DFT results

| formula | space group | system | theory | calculated minimum direct energy gap [eV] |
|---|---|---|---|---|
| rhombohedral CaSb2SnO6 | R3 | +0.75% [1-100]/[0001] shear strain | r²SCANh | 4.306 |
| monoclinic CdSiGeO5 | C2/c | - | HISS | 5.214 |